Simulation summary

crystal; symmetry; theory; remark; result
iridium; -; LAK; -; "cell volume (4 atoms) 58.47 Å³; volume per atom 14.62 Å³"
monoclinic SbSeCl; P21/m; r²SCAN+D3(BJ); doubtful: it relaxed to a cell whose proportions differ from the given one's by over 8%; "volume of the conventional unit cell 170.4 Å³; number of formula units Z 2"
Zr6CuBi2; P-62m; r²SCAN+rVV10; -; "unit-cell volume (9 atoms) 200.2 Å³; volume per atom 22.25 Å³"
monoclinic Mg3Zn3S2Se4; Cm; PBEsol; -; volume of the unit cell (Z = 2) 552.5 Å³
tetradymite-type Sb2SeTe2; R-3m; LDA; -; unit-cell volume (hexagonal axes, Z = 3) 438.5 Å³
SnGeSi2Se8; Pmmm; MACE-MPA-0 (machine-learned potential); -; volume of the conventional unit cell (12 atoms) 290.3 Å³
cubic ZrO2; Fm-3m; optB88-vdW; -; conventional cell volume (12 atoms) 134.5 Å³
rhombohedral indium gallium oxide (InGaO2); R-3m; r2SCAN; -; "conventional cell volume (hexagonal axes) 151.6 Å³; number of formula units Z 3"
tetragonal strontium silver oxide (SrAg2O2); I41/amd; r2SCAN; -; unit cell volume (20 atoms) 333.6 Å³
trigonal barium nickel tantalate; P-3m1; PBE; -; unit-cell volume (Z = 1) 207.6 Å³
monoclinic gallium bromide (Ga3Br5); C2/m; r²SCAN+rVV10; -; "conventional cell volume 979.2 Å³; number of atoms in the cell 32"
tetragonal Cu-Zn-Ga compound CuZn2Ga8; P4/mmm; r2SCAN; -; "unit-cell volume 183.4 Å³; number of atoms in the cell 11"
LiTaTeO6; R3; r2SCAN; -; "volume of the unit cell (hexagonal axes) 305.4 Å³; number of atoms in the cell 27"
orthorhombic rhenium molybdenum oxide (Re2MoO9); Cmmm; PET-OMat-S (machine-learned potential); -; "unit cell volume (Z = 2) 361.3 Å³; volume per atom 15.06 Å³"
Rb2HgF4; I4/mmm; rev-vdW-DF2; -; "conventional cell volume 293.0 Å³; number of formula units Z 2; volume per atom 20.93 Å³"
chalcopyrite magnesium silicon nitride; -; PET-OMat-S+D3(BJ) (machine-learned potential); -; "cell volume 168.6 Å³; number of formula units Z 4"
orthorhombic niobium vanadium oxide (NbVO5); Pmn21; PET-OMAD-S (machine-learned potential); -; "conventional cell volume 181.9 Å³; number of formula units Z 2"
monoclinic tricobalt tetraselenide; -; SevenNet-0 (machine-learned potential); -; conventional cell volume (Z = 2) 228.0 Å³
tetragonal Rh-Pt compound RhPt2; I4/mmm; r2SCAN; -; "cell volume 88.90 Å³; number of formula units Z 2; volume per atom 14.82 Å³"
trigonal cobalt zinc germanide (Co2Zn2Ge); P-3m1; MACE-MPA-0 (machine-learned potential); -; unit-cell volume (5 atoms) 69.05 Å³
orthorhombic La-Ru-Cu-Ag compound La12Ru2Cu2Ag3; Immm; r2SCAN; -; volume of the unit cell (38 atoms) 1123 Å³
tetragonal Ti-Sn compound Ti2Sn; I4/mmm; MACE-MPA-0 (machine-learned potential); -; volume of the conventional unit cell (6 atoms) 109.9 Å³
YZn5; P6/mmm; r²SCAN+SOC; -; cell volume (6 atoms) 99.26 Å³
rhombohedral strontium tin fluoride (SrSnF6); R-3; SG4; -; "volume of the unit cell (hexagonal axes) 503.9 Å³; number of atoms in the cell 24"
trigonal Cd3Mg3S2Te4; P3m1; PBEsol; -; "unit cell volume 362.1 Å³; number of formula units Z 1"
orthorhombic Pt-Rh compound Pt3Rh; Cmmm; r2SCAN; -; "volume of the conventional unit cell 119.3 Å³; number of formula units Z 2"
tetragonal yttrium nickel platinum antimonide (Y2NiPtSb2); P-4m2; PBE+U; -; unit-cell volume (6 atoms) 135.8 Å³
NiAs-type PtSn; -; LDA; -; "conventional cell volume 78.40 Å³; number of formula units Z 2"
orthorhombic PbHg4S3Se2; Imm2; r2SCAN; -; unit-cell volume (Z = 2) 583.2 Å³
rhombohedral CsRbK2ZnAs2; R3m; PBEsol; -; "unit cell volume (hexagonal axes) 817.8 Å³; number of formula units Z 3"
FeCo9Ni2; P3m1; EAM (force field); -; unit cell volume (12 atoms) 133.5 Å³
trigonal yttrium scandium indium nitride (YSc2In3N6); P3m1; HSE06; -; "conventional cell volume (12 atoms) 149.3 Å³; volume per atom 12.44 Å³"